MS1 gives CrRh6Sn in P4/mmm (remark: another spin order may be lower) a net magnetic moment per f.u. of 1.16 Bohr magnetons. DFT-PBE predicts that Co$_{20}$Ga$_3$C$_6$ in Fm-3m (remark: another spin order may be lower) has a net magnetic moment per f.u. of 15.52 Bohr magnetons. DFT (r2SCAN) gives Ta2V4Ge3N3 in C2/c a net magnetic moment per f.u. of 0.00 Bohr magnetons. DFT (r2SCAN) predicts that In$_2$NiF$_5$ in Cmcm has a net magnetic moment per f.u. of 0.00 Bohr magnetons. DFT (r2SCAN) gives ScTiN$_2$ in C2/m a net magnetic moment per f.u. of 0.00 Bohr magnetons. r2SCAN+rVV10 predicts that MoFe$_2$ScN in P4/mmm (remark: not the ground state) has a net magnetic moment per f.u. of 4.24 Bohr magnetons. DFT (r2SCAN) gives ScIrB$_4$ in Cmmm a net magnetic moment per f.u. of 0.00 Bohr magnetons. PBE0 gives CsK$_2$B$_6$O$_{10}$Br in Cm a net magnetic moment per f.u. of 0.00 Bohr magnetons. DFT (r2SCAN) gives YAlO3 in R-3c a net magnetic moment per f.u. of 0.00 Bohr magnetons. r2SCAN+rVV10 predicts that Al$_{16}$Sb$_{19}$ in R3 has a net magnetic moment per f.u. of 0.00 Bohr magnetons. SOGGA gives SmSF in R-3m (remark: another spin order may be lower) a net magnetic moment per f.u. of 5.00 Bohr magnetons. r2SCAN+U predicts that NaLaVO$_4$ in P2$_1$/c (remark: the magnetic order is undecided) has a net magnetic moment per f.u. of 1.00 Bohr magnetons. LDA (VWN) predicts that MnFe$_2$Pd$_4$Pt$_5$ in Pmm2 (remark: another spin order may be lower) has a net magnetic moment per f.u. of 12.89 Bohr magnetons. DFT (r2SCAN) gives Mn$_3$Pd$_4$Ge in I4/mmm a net magnetic moment per f.u. of 4.58 Bohr magnetons. DFT-PBE gives V$_3$O$_2$F$_4$ in Pmn2$_1$ a net magnetic moment per f.u. of 7.00 Bohr magnetons. r2SCAN+D4 gives Zr$_2$AsTe$_2$ in R-3m a net magnetic moment per f.u. of 0.00 Bohr magnetons.